crystal	symmetry	functional	result
Pt4Pd6LiAg	I4/mmm	r2SCAN	cell volume V (Z = 2) 360.7 Å³
monoclinic CeNiCu	C2/m	r2SCAN	cell volume V (12 atoms) 209.9 Å³; volume per atom 17.49 Å³